We ran PET-MAD-S 1.6 (machine-learned potential) on MoO6Sr2W (P-1, no. 2) and found that its cell volume is 125.8 Å³, its number of formula units Z is 1 and its volume per atom is 12.58 Å³.

When BPt3 (P6_322, no. 182) is calculated with PET-OMAD-S (machine-learned potential), the cell volume (Z = 2) is 107.6 Å³ and the volume per atom is 13.46 Å³.

We ran r2SCAN on NbSb2 (C2/m, no. 12) and found that its cell volume (Z = 4) is 274.9 Å³.

We ran PBEsol on GeSc2Si (Pm, no. 6) and found that its cell volume is 72.44 Å³ and its number of formula units Z is 1.

When Ba4ClSbTe2 (I4/mmm, no. 139) is calculated with r2SCAN, the cell volume (Z = 2) is 680.7 Å³.

We ran PBEsol on NbCr2 (I41/amd) and found that its cell volume is 162.1 Å³ and its number of atoms in the cell is 12.

When CGa4O4 (I-4, no. 82) is calculated with HISS, the cell volume is 229.6 Å³ and the number of formula units Z is 2.

When La2LiO6Ru (C2/m, no. 12) is calculated with HSE06, the cell volume (Z = 2) is 241.2 Å³.

We ran r2SCAN on CaMg4Zn (P63/mmc) and found that its cell volume is 844.2 Å³, its number of atoms in the cell is 36 and its volume per atom is 23.45 Å³.

When TaU2 (P6/mmm, no. 191) is calculated with PBEsol, the cell volume (Z = 1) is 55.84 Å³.

We ran r2SCAN on O6Sr2TaZr (R-3, no. 148) and found that its cell volume (hexagonal axes, 30 atoms) is 405.6 Å³ and its volume per atom is 13.52 Å³.

When Cu2Ir3Sb3Sc2Sn2Zr3 (Imm2, no. 44) is calculated with r2SCANh, the cell volume (30 atoms) is 616.5 Å³.

When GaIn3O6 (R3, no. 146) is calculated with PBE, the cell volume (hexagonal axes) is 372.3 Å³ and the number of atoms in the cell is 30.

When Mo5Zr (P4/mmm, no. 123) is calculated with r2SCAN, the cell volume (Z = 1) is 99.39 Å³ and the volume per atom is 16.56 Å³.

We ran HISS on Ge2LaRu2Si4Y (Amm2, no. 38) and found that its cell volume is 354.9 Å³ and its number of atoms in the cell is 20.

We ran r2SCAN on As2Pd6Se11 (P1, no. 1) and found that its cell volume (19 atoms) is 491.3 Å³ and its volume per atom is 25.86 Å³.

We ran PBEsol on As2B3Sb (I-4m2, no. 119) and found that its cell volume (12 atoms) is 179.2 Å³.

When TaRuAl (Amm2) is calculated with r2SCAN, the cell volume is 369.2 Å³ and the number of atoms in the cell is 24.

We ran PBEsol on HfCu (Cm) and found that its cell volume (Z = 8) is 261.9 Å³.

When Ba2O9SrY4 (R3, no. 146) is calculated with r2SCAN, the cell volume (hexagonal axes, Z = 3) is 799.7 Å³.

When half-Heusler NiSbY is calculated with r2SCAN, the cell volume (Z = 4) is 253.7 Å³.

When F8LaTa (P-42m, no. 111) is calculated with r2SCAN, the cell volume (Z = 1) is 124.8 Å³ and the volume per atom is 12.48 Å³.

We ran PBEsol on CdPt (P4/nmm, no. 129) and found that its cell volume is 68.41 Å³, its number of atoms in the cell is 4 and its volume per atom is 17.10 Å³.

When NaLiCoS2 (P3m1) is calculated with r2SCAN+rVV10, the cell volume (Z = 1) is 86.65 Å³ and the volume per atom is 17.33 Å³.

We ran r2SCAN+rVV10 on NbTeSe (P3m1) and found that its cell volume is 73.41 Å³ and its number of formula units Z is 1.

We ran r2SCAN on Fe6Ge2N (I4/mmm, no. 139) and found that its cell volume is 208.3 Å³, its number of formula units Z is 2 and its volume per atom is 11.57 Å³.

When B2 AlCo (Pm-3m, no. 221) is calculated with optB88-vdW, the cell volume is 23.01 Å³, the number of formula units Z is 1 and the volume per atom is 11.50 Å³.

We ran HSE06 on SnGe (P3m1) and found that its cell volume is 230.0 Å³ and its number of atoms in the cell is 8.

When CaHf2N3 (Immm) is calculated with r2SCAN, the cell volume (12 atoms) is 168.5 Å³ and the volume per atom is 14.04 Å³.

When HfO4Zr (P-1, no. 2) is calculated with r2SCAN, the cell volume is 140.0 Å³, the number of atoms in the cell is 12 and the volume per atom is 11.67 Å³.

When AlInPSb (R3m, no. 160) is calculated with MACE-MPA-0 (machine-learned potential), the cell volume (hexagonal axes) is 329.0 Å³ and the number of formula units Z is 3.

We ran r2SCAN on Au6GeZn (I4/mmm, no. 139) and found that its cell volume is 279.7 Å³ and its number of atoms in the cell is 16.